[PET-MAD-S 1.6 (machine-learned potential)] BeZnPb2P2As2 [P1]: cell volume (8 atoms) = 189.2 Å³
[PBEsol] Ge8Se3Te5 [Cm]: volume of the unit cell = 780.6 Å³, number of formula units Z = 2, volume per atom = 24.39 Å³
[r2SCAN+D4] HfTe [P4/nmm]: volume of the conventional unit cell (4 atoms) = 100.8 Å³
[MACE-MPA-0 (machine-learned potential)] HfSnO4 [R-3m]: cell volume (hexagonal axes, Z = 3) = 198.8 Å³
[r2SCAN] Re4Pt3 [P-3m1]: unit-cell volume = 103.8 Å³, number of atoms in the cell = 7, volume per atom = 14.83 Å³
[r2SCAN] LaNi2As2 [I4/mmm]: volume of the conventional unit cell = 173.5 Å³, number of formula units Z = 2
[PBEsol] MnCo2 [Fmmm]: unit cell volume (12 atoms) = 128.4 Å³
[HSE06] NiSnTeO6 [P-31c]: unit cell volume = 196.9 Å³, number of formula units Z = 2, volume per atom = 10.94 Å³
[r2SCAN] Mn2IrPd2Zn [P4/mmm]: cell volume = 169.7 Å³, number of atoms in the cell = 12, volume per atom = 14.14 Å³
[SCAN] CaSi2 [I4/mmm]: volume of the conventional unit cell (6 atoms) = 143.1 Å³, volume per atom = 23.85 Å³
[MACE-MPA-0 (machine-learned potential)] PbMgZnN2 [P2/c]: unit cell volume (Z = 4) = 295.7 Å³
[r2SCAN+rVV10] BiCuS [Pnma]: cell volume V (12 atoms) = 280.8 Å³